Calculated properties

DFT (PBEsol) run on In2AlGaS4 (space group C2), C2 order with 33% unlike pairs finished: energy relative to the C2 order with 100% unlike pairs = -1.255 meV/atom